Calculated properties

1. Zn2SnS4 (zinc tin sulfide) in P-42m, No. 111: r²SCAN electron mass (in the ab plane) 0.26 m_e, electron mass (along c) 0.25 m_e
2. C14H16N2O5S in P-1: r²SCAN+rVV10 electron mass (at 17° from a) 15 m_e, electron mass (at 21° from the normal to the ac plane) 17 m_e
3. MgNi2O4 (magnesium nickel oxide) in I41/a, No. 88: r²SCAN+U electron mass (in the ab plane) 1.5 m_e, electron mass (along c) 2.5 m_e
4. Na2PdCr2O8 (sodium palladium chromium oxide) in P-1, No. 2: r²SCAN electron mass (at 3° from a) 0.87 m_e, electron mass (at 18° from [01−1]) 3.5 m_e, electron mass (at 10° from [011]) 9.9 m_e